Simulation summary

MACE-MPA-0 (machine-learned potential) run on TaNbAsP (Imm2) finished: unit cell volume = 132.1 Å³, number of atoms in the cell = 8
PET-OMAD-S (machine-learned potential) run on Al₂Ti (P6₃/mmc) finished: unit-cell volume (Z = 4) = 187.7 Å³
MACE-MPA-0 (machine-learned potential) run on wurtzite-stannite Cu₂GeMnSe₄ finished: cell volume (Z = 2) = 366.7 Å³
r2SCAN+SOC run on Au₄PdSn (C2/m) finished: cell volume V = 212.5 Å³, number of formula units Z = 2, volume per atom = 17.71 Å³
PET-MAD-S 1.6 (machine-learned potential) run on OZn (P3m1) finished: conventional cell volume = 141.6 Å³, number of formula units Z = 6
PBEsol run on Ba₂MgSe₃ (Immm) finished: unit cell volume = 362.1 Å³, number of formula units Z = 2
r2SCAN run on Sr2Th4H13 (Pmm2) finished: cell volume V = 257.4 Å³, number of formula units Z = 1
PBEsol run on Ge₂N₄Si (P2₁/m) finished: unit cell volume (14 atoms) = 163.8 Å³, volume per atom = 11.70 Å³
r2SCAN+rVV10 run on CsFPbSe (R-3m) finished: unit-cell volume (hexagonal axes) = 752.2 Å³, number of atoms in the cell = 24
r2SCAN+rVV10 run on SSn (Amm2) finished: cell volume (Z = 6) = 307.3 Å³
r2SCAN run on Au₂Cu₄Pd (P-4m2) finished: unit cell volume (7 atoms) = 103.5 Å³, volume per atom = 14.78 Å³
HSE12s+SOC run on TiCu3S4 (P-43m) finished: cell volume (Z = 1) = 173.1 Å³, volume per atom = 21.64 Å³
HSE06 run on FeLiSe₂ (Pna2₁) finished: cell volume = 375.8 Å³, number of formula units Z = 4
PET-OMAD-S (machine-learned potential) run on Cd₃MgO₄ (P3m1) finished: cell volume (8 atoms) = 121.1 Å³
LDA run on AlGaPSb (Pmm2) finished: volume of the unit cell = 95.15 Å³, number of atoms in the cell = 4
SevenNet-0 (machine-learned potential) run on Co₄Mn₃Pt (P-4m2) finished: volume of the conventional unit cell = 94.55 Å³, number of atoms in the cell = 8
PBE+U run on BiCd₂O₆V (Cmc2₁) finished: volume of the conventional unit cell (40 atoms) = 588.4 Å³
r2SCAN run on HfN₆Ti₅ (C2/m) finished: unit-cell volume (24 atoms) = 237.1 Å³
PBEsol run on AlS₄W (C2/m) finished: volume of the unit cell = 424.0 Å³, number of formula units Z = 4
rev-vdW-DF2 run on BaMg₃Te₄ (P4/mmm) finished: cell volume = 259.4 Å³, number of atoms in the cell = 8
r2SCAN run on NiPt₂Si₃Ti₃ (Imm2) finished: cell volume V (Z = 2) = 287.9 Å³
LDA run on Cd6Ni (R-3) finished: volume of the unit cell (hexagonal axes) = 374.9 Å³, number of formula units Z = 3, volume per atom = 17.85 Å³
PET-OMat-S (machine-learned potential) run on Fe₅Li (P4/mmm) finished: cell volume V (6 atoms) = 72.51 Å³, volume per atom = 12.08 Å³
PBEsol run on FeMnNiPt (Pmmm) finished: conventional cell volume (Z = 1) = 49.02 Å³
r2SCAN run on AuGa₃Zr₂ (Cm) finished: volume of the conventional unit cell (Z = 2) = 214.4 Å³
CHGNet 0.3.0 (machine-learned potential) run on HfZrO2 (P321) finished: cell volume V (12 atoms) = 157.1 Å³
r2SCAN run on Ca₂LuO₆Sb (C2/m) finished: volume of the unit cell (Z = 2) = 259.2 Å³, volume per atom = 12.96 Å³
r2SCAN+rVV10 run on Cl₆Rb₂Sn (Fm-3m) finished: unit-cell volume = 1005 Å³, number of formula units Z = 4
r2SCAN run on Ga₂LaY (Amm2) finished: conventional cell volume = 209.4 Å³, number of formula units Z = 2
r2SCAN run on BaGe₃Pt (I4mm) finished: unit cell volume = 216.9 Å³, number of formula units Z = 2, volume per atom = 21.69 Å³
PET-OMat-S (machine-learned potential) run on B₈NbTa₄Ti₂V (C2/m) finished: unit-cell volume = 375.8 Å³, number of atoms in the cell = 32, volume per atom = 11.74 Å³
r2SCAN run on Lu₃Pd₄ (R-3) finished: unit cell volume (hexagonal axes) = 810.6 Å³, number of formula units Z = 6